According to the Boltzmann equation for a metal (on r2SCAN's electron-phonon coupling, with PBEsol's spin-orbit correction), TaRu7 (P-6m2, No. 187) has a 300 K mean free path of conduction electrons of 3.5 nm, a phonon contribution to the electrical resistivity at room temperature of 24.70 μΩ·cm, a ρ(300 K) for 8 nm × 8 nm wire (r2SCAN, SOC-corrected where applicable) of 23.8 μΩ·cm, a τ_Drude (300 K, r2SCAN, SOC-corrected where applicable) of 6.1 fs, a resistivity along the most resistive direction divided by that along the least resistive (r²SCAN, any spin-orbit correction included) of 1.55 and a r2SCAN electron-phonon resistivity at room temperature in the lowest-resistivity direction, including any SOC correction of 18.87 μΩ·cm.